With HSE06, we obtain for a native calcium interstitial (Ca_i) in calcium yttrium oxide CaY2O4 in No. 63 (remark: further charges may be stable) a (+/2+) double donor level above the valence band of 4.64 eV and a (+/2+) double donor level below the conduction band of 0.08 eV.
Calculations on intermetallic Y2PtAu3Ga4 in No. 115 with r2SCAN yield an absorption cross section per unit volume of a small sphere in water from 400 to 700 nm of 22 μm²/μm³ and an absorption cross section per unit volume of a small sphere in water from 700 to 1350 nm of 5.6 μm²/μm³.
Calculations on Ti vacancy in LiNbO3-type ZnTiO3 in R3c with r2SCAN with HSE06 band edges yield an unpaired electron count at charge +2 of 0.00, an unpaired electron count at charge +1 of 1 and an unpaired electron count at charge -4 of 0.00.
Calculations on WO9Se3 in No. 9 with r2SCAN+rVV10 yield a computed minimum direct band gap with spin-orbit coupling of 2.69 eV.
With r2SCAN+rVV10 with HSE06 band edges, we obtain for chlorine replacing oxygen (Cl_O) in palladium dinitrate in No. 14 (site 4e at 0.03 0.19 0.21, in equilibrium with the phases into which the crystal would decompose) a defect formation energy at mid-gap of 2.74 eV.
With PBEsol, we obtain for a (0 1 1)-oriented surface of intermetallic Ca2MgPd2 in No. 71 a surface energy γ of 0.93 J/m².
Calculations on Cu5Au6In in P2/m with r2SCAN yield an unscreened free-electron (Drude) plasma energy of 7.80 eV, a lowest principal unscreened plasma frequency of 7.58 eV, a plasmonic figure of merit −ε′/ε″ at 633 nm of 2.2, a fraction of incident sunlight absorbed by an opaque specimen of 20 %, a luminous transmittance T_lum for a 10 nm thin film of 47 % and a hyperbolic window width of 0.00 eV.
With r2SCAN, we obtain for CuY3SiS7 in No. 173 (at 600 K) a frequency below which phonons contribute 50% of κL of 46 1/cm and a frequency below which phonons contribute 90% of κL of 121 1/cm.
With r2SCAN, we obtain for ZrAs2O7 in C2/c a 44 component of the elastic stiffness tensor in Voigt notation of 62.8 GPa, a 55 component of the elastic stiffness tensor in Voigt notation of 67.4 GPa, a 66 component of the elastic stiffness tensor in Voigt notation of 39.9 GPa, a 15 component of the elastic stiffness tensor in Voigt notation of -49.5 GPa, a 25 component of the elastic stiffness tensor in Voigt notation of 0.0 GPa and a 35 component of the elastic stiffness tensor in Voigt notation of -3.3 GPa.
With r2SCAN, we obtain for the 119Sn Mössbauer spectrum of Yb2SnNbO6 in C2/m a Sn Mössbauer isomer shift with respect to CaSnO3 or SnO2 of 3.91 mm/s, a quadrupole splitting (QS) at the Sn site of -1.33 mm/s, an electric field gradient (EFG) Vzz at tin nuclei of 15.5 ×10²¹ V/m² and an EFG asymmetry parameter η at the Sn site of 0.48.
Calculations on manganese replacing chromium (Mn_Cr) in intermetallic WCr4Al in No. 216 (1 in 16) with LDA (remark: doubtful: it includes the strain energy of another functional's geometry) yield a substitution energy E_sub of -0.16 eV.
With r2SCAN+rVV10, we obtain for a LaCu2(0001)/trigonal La2O3(01-11) junction (remark: this method failed a lab check: work of separation) an ideal work of separation (W_sep) of 1.04 J/m².
Calculations on AgTeF6 in No. 163 with r2SCAN yield an unscreened free-electron (Drude) plasma energy of 2.09 eV, a lowest principal unscreened plasma frequency of 1.88 eV, a lowest plasmon energy of 1.10 eV, a threshold photon energy ħω_ib for interband absorption of 1.21 eV, an extent of the optically clear region above the plasmon energy of 0.11 eV and a plasmonic figure of merit −ε′/ε″ at 633 nm of 0.33.
Calculations on Cs5BrF4 in C2/m with r2SCAN+rVV10 shifted to the HSE06 gap yield a static index of refraction (electronic only) of 1.58, an optical permittivity ε_opt of 2.50, a refractive index n (λ = 589 nm) of 1.60, an optical anisotropy Δn in the long-wavelength limit of 0.013, a birefringence at 589 nm of 0.014 and an Abbe coefficient of 55.
Calculations on the yttrium palladium germanide Y2Pd3Ge2 in No. 12 with r2SCAN yield an Y 4d contribution to N(EF) in states per eV per Y atom of 0.59, a Pd 4d contribution to N(EF) in states per eV per Pd atom of 0.20, a Ge 4s contribution to N(EF) in states per eV per Ge atom of 0.024 and a Ge 4p contribution to N(EF) in states per eV per Ge atom of 0.49.
Calculations on intermetallic Mg4PdZn in No. 97 with r2SCAN yield an absorption cross section per unit volume of a small sphere in water from 400 to 700 nm of 15 μm²/μm³ and an absorption cross section per unit volume of a small sphere in water from 700 to 1350 nm of 2.2 μm²/μm³.
Calculations on Rh3Zn3Sb in R-3m with r2SCAN yield a density of states at the Fermi level with spin-orbit coupling of 0.47 per eV per atom.
Calculations on the sodium plutonium tungsten nitride Na4Pu3WN8 in No. 12 with r2SCAN yield a volume of 13.7 Å3/atom.
Calculations on the silver platinum oxide AgPtO2 in No. 12 with r2SCAN yield an avg. Bader vol. (Ag) of 18.0 Å^3, an avg. Bader vol. (Pt) of 14.2 Å^3 and an avg. Bader vol. (O) of 10.2 Å^3.
Calculations on In2SnS in I-42d with HSE06 yield a computed band gap of 0.26 eV.
Experimentally, unstrained ZnSiP2 (I-42d) has an electronic permittivity of 9.26 (in the basal plane, 300 K, infrared reflectivity) and a refractive index of 3.31 (at 600 nm, in the basal plane, 300 K). With r2SCAN, we obtain for chalcopyrite ZnSiP2 in I-42d (-3% uniaxial strain along [110]) a lowest optical-branch frequency at the BZ center (negative for an imaginary mode) of 107.9 1/cm, a direction-averaged optical dielectric constant of 9.548 and a mean long-wavelength refractive index of 3.090.
With r2SCAN, we obtain for lanthanum diffusing interstitially in wurtzite aluminium nitride in No. 186 (+3 charge state) (remark: In r2SCAN a form with the displaced host atom further from the guest, or the host further rearranged, lies up to 1.0 eV below the lowest compact form) a migration energy for two-dimensional diffusion in the (0 0 1) plane of 1.63 eV and an activation barrier for 3D migration (upper bound) of 1.79 eV.
Calculations on the aluminum indium phosphide AlIn3P4 in No. 221 with MVS yield a density of electronic states g(E) within roughly 0.2 eV on either side of the Fermi level of 0.442 states/eV per atom.
With PBEsol, we obtain for VRu2Zn in P4/mmm (remark: without LO-TO splitting) a highest-frequency Γ mode without LO–TO splitting of 256 1/cm.